formula & space group & system & theory & remark & lowest plasmon excitation energy (polarization-averaged or polarized along the best-conducting direction) [eV] \\
\hline
BaGe & #63 & - & r2SCAN, for the best-conducting or the mean polarisation & - & 9.36 \\
Sr₉In₅ & #123 & wavelength: 555, thickness: 10 & PBEsol, for the best-conducting or the mean polarisation & - & 9.17 \\
YRh₃C & #221 & - & r2SCAN, for the best-conducting or the mean polarisation & - & 7.62 \\
Ca₂MgN & #166 & - & r2SCAN+rVV10, for the best-conducting or the mean polarisation & above a zero of ε1 at 2.99 eV that is too damped to count & 4.86 \\
Na4Bi2Te & C2/m & wavelength: 633, thickness: 10 & r2SCAN, for the best-conducting or the mean polarisation & - & 11.66 \\
YI & #166 & - & r2SCAN+rVV10, for the best-conducting or the mean polarisation & - & 0.58 \\
YNiAl & #189 & - & r2SCAN, for the best-conducting or the mean polarisation & - & 14.83 \\